| Compound | Symmetry | Functional | Remark | Magnetic moment [μB/formula unit] |
|---|---|---|---|---|
| VAgO3 | Pbcm | GGA-PBE | - | 0.00 |
| Ag2Mo3Te6 | C2/m | r2SCAN+rVV10 | - | 0.00 |
| A15 Nb3Sn | Pm-3n | vdW-DF2 | - | 0.00 |
| Fe23O32 | Cm | r2SCAN+U | - | 40.00 |
| NiCoSi2 | Pmm2 | GGA-PBEsol | - | 0.26 |
| paraelectric hexagonal MnScO3 | - | r²SCAN | other calculations of this phase find no net moment | 4.0 |
| Bi2OTe2 | P4/nmm | rev-vdW-DF2 | - | 0.00 |
| GaCo2Ru | Fm-3m | HSE | - | 5.13 |
| NbTiF6 | Fm-3m | DFT-LDA | doubtful; another spin order may be lower | 2.95 |
| Cr2VBaO7 | Pmmn | r²SCAN | another spin order may be lower | 3.00 |
| AlZr3 | I4/mmm | r²SCAN | - | 0.00 |
| WIrAu2Se6 | Pm | r2SCAN+rVV10 | - | 0.00 |